DFT results

When GdN2Y (R-3m, No. 166) is calculated with HSE06, the calculated bandgap energy is 0.5 eV. We ran r2SCAN on CHf4N3 (Pm-3m, No. 221) and found that its phonon energy ħω below which 50% of the resistivity ρ(77 K) arises is 14 meV.